Simulation summary

When N4 Ta1 Ti1 Zr2 in Cmmm is calculated with DFT-HSE06, the unit cell volume is 174.9 Å³, the number of atoms in the cell is 16 and the volume per atom is 10.93 Å³.

When Ti2VIn in P4/mmm is calculated with DFT-PBEsol, the volume of the unit cell is 66.32 Å³ and the number of atoms in the cell is 4.

When Co3 Cu2 Pt1 in Cmmm is calculated with DFT-PBEsol, the volume of the unit cell (12 atoms) is 140.2 Å³.

When Cd1 Hg2 Se5 Zn2 in R3m is calculated with DFT-r2SCAN, the unit cell volume (hexagonal axes) is 796.5 Å³ and the number of atoms in the cell is 30.